Computed values

Q: What does r2SCAN give for hexagonal Ba$_{5}$Ga$_{5}$As (P-6m2)?
A: The d$_{NN}$(Ga–Ga) is 2.66 Å, the NN Ba–As separation is 3.42 Å and the NN Ba–Ga separation is 3.42 Å.

Task: estimate the r2SCAN result for monoclinic LuAgW$_{2}$O$_{8}$ (C2/m).
Answer: formation energy per atom -2.45 eV/atom

Task: estimate the r²SCAN+rVV10 result for orthorhombic ZrGeTe$_{4}$ (Cmc2$_{1}$).
Answer: electron effective mass along a 0.33 m_0, electron effective mass along [001] 0.43 m_0 and effective electron mass in the b direction 0.50 m_0

Q: What does r²SCAN+rVV10 give for a neutral vacant Hg site ($\mathrm{Va_{Hg}}$) in tetragonal MgHg$_{2}$Cd$_{2}$Se$_{5}$ (I-4m2) (Hg-rich)?
A: The variation of the total magnetic moment is 0.0 μ_B.

Task: estimate the r2SCAN result for tetragonal CoPt$_{4}$Ni (P4/mmm) (+1.5% uniaxial strain along [100]).
Answer: calculated band gap 0.00 eV

Task: estimate the r2SCAN result for the (100) surface plane of quadruple perovskite CaCu$_{3}$Mn$_{4}$O$_{12}$ (Im-3) (outermost layer CaCu$_{3}$O$_{4}$, subsurface 2 O, from the bulk band edges).
Answer: surface EA 4.00 eV

Task: estimate the r²SCAN+rVV10 result for monoclinic CuCoMnSe$_{3}$ (P2$_{1}$/m).
Answer: calculated density 5.76 g cm⁻³

Q: What does r2SCAN give for the (100) surface of La2AuGaAl6 (P4mm) (ending in LaAuAl3 over LaGaAl3)?
A: The vacuum work function is 4.00 eV.

Task: estimate the r²SCAN+rVV10 result for a-Al$_{2}$O$_{3}$–SiO$_{2}$ (81.8 mol% Al$_{2}$O$_{3}$, 18.2 mol% SiO$_{2}$) (remark: a learned potential made the glass).
Answer: mass density (ρ) 3.13 g cm⁻³

Task: estimate the r2SCAN result for tetragonal La$_{2}$PdAu$_{3}$Al$_{4}$ (P-4m2).
Answer: average QTAIM atomic volume of La 22.2 Å^3, average QTAIM atomic volume of Pd 25.3 Å^3, average QTAIM atomic volume of Au 32.8 Å^3 and average QTAIM atomic volume of Al 9.2 Å^3

Q: What does r²SCAN+U give for monoclinic K$_{2}$NiZr$_{2}$F$_{12}$·6H$_{2}$O (P2$_{1}$/c)?
A: The K 3p orbital occupancy per atom is 6.0, the potassium 3p band centre (filled states only, valence band top at zero) is -10.50 eV, the Ni 3d orbital occupancy per atom is 8.2, the nickel 3d band centre (filled states only, valence band top at zero) is -1.62 eV, the Zr 4d orbital occupancy per atom is 1.5 and the zirconium 4d band centre (filled states only, valence band top at zero) is -4.06 eV.

Task: estimate the PBEsol result for an As-for-Ge substitution ($\mathrm{As_{Ge}}$) in cubic V$_{7}$Ge (Pm-3) (1 in 4).
Answer: density of states within about 0.4 eV of the Fermi energy 0.991 states/eV per atom

Task: estimate the r²SCAN+rVV10 result for ThTe(110) on top of InGaZnO$_{4}$(11-20).
Answer: shortest interatomic distance across the interface 1.98 Å and interfacial dipole energy -1.34 eV

Task: estimate the r2SCAN result for orthorhombic Zn$_{2}$BeO$_{3}$ (Imm2).
Answer: Zn 3d orbital occupancy per atom 9.9, zinc 3d band centre (filled states only, valence band top at zero) -4.66 eV, O 2p orbital occupancy per atom 5.2 and oxygen 2p band centre (filled states only, valence band top at zero) -3.12 eV

Task: estimate the r2SCAN result for orthorhombic NiIrGe (Pnma).
Answer: absolute value of the spin moment μ$_{S}$ at the Ni site (SOC included) 0.23 μ_B and total spin moment (SOC included) 0.29 μB per formula unit

Task: estimate the r²SCAN, for the best-conducting or the mean polarisation result for hexagonal Ho$_{5}$CuBi$_{3}$ (P6$_{3}$/mcm) (wavelength: 633, thickness: 10) (remark: above a zero of ε1 at 1.43 eV that is too damped to count).
Answer: energy ħω_pl of the lowest plasma resonance (highest-conductivity or mean polarisation) 14.73 eV

Task: estimate the r²SCAN+rVV10 result for Fm-3m Ac(100) on P63/mmc CuScO2(11-20).
Answer: shortest interatomic distance across the interface 2.38 Å and interfacial dipole energy 0.14 eV

Q: What does r2SCAN give for CuCd2(PO4)2 (P-1)?
A: The root-mean-square displacement of Cu along one axis at 0 K is 0.042 Å, the root-mean-square displacement of Cd along one axis at 0 K is 0.040 Å, the root-mean-square displacement of P along one axis at 0 K is 0.041 Å and the root-mean-square displacement of O along one axis at 0 K is 0.059 Å.

Task: estimate the r2SCAN result for TiMo2P (I-42m).
Answer: shear modulus μ 76 GPa and modulus of elasticity 205 GPa

Q: What does r2SCAN give for BaCa(CO3)2 (P321)?
A: The m*$_{DOS}$ (electrons) is 1.1 m_0, the 300 K effective density of conduction-band states N$_{C}$ is 2.8e+19 cm^-3, the energy difference between the first and second conduction bands is 0.76 eV, the m$_{h}$ is 3.2 m_0, the valence-band density-of-states effective mass is 5.6 m_0 and the hole effective density of states (Nv) at 300 K is 3.4e+20 cm^-3.

Q: What does r²SCAN+rVV10 give for rhombohedral Tl$_{3}$SnBr$_{6}$ (R-3)?
A: The E above hull is 64 meV/atom, the cohesive energy (E$_{coh}$) is 2.79 eV/atom, the calculated density is 5.68 g cm⁻³ and the ΔH$_{f}$ (incl. SOC) is -0.798 eV/atom.

Task: estimate the r²SCAN with HSE06 band edges result for Ti$_{2}$Ga in contact with ZnO(0001) (remark: this method failed its lab check).
Answer: Φ$_{Bn}$ -1.00 eV and Φ$_{Bp}$ 3.50 eV

Q: What does r2SCAN give for Ta4FeSi (P4/mcc)?
A: The plasma frequency ω$_{p}$ is 1.80 eV, the r.m.s. Fermi speed is 1.68 ×10⁵ m/s, the product of electrical resistivity ρ and carrier mean free path λ is 29.2 ×10⁻¹⁶ Ω m², the minimum plasma energy ħω_p is 1.59 eV, the plasma frequency along the direction where it is highest is 2.17 eV and the best-axis ρλ is 27.6 ×10⁻¹⁶ Ω m².

Q: What does r2SCAN give for monoclinic FeIrAs$_{4}$ (P2/m)?
A: The logarithmic volume derivative of the magnetic moment is 2.50 and the hydrostatic bulk modulus is 141 GPa.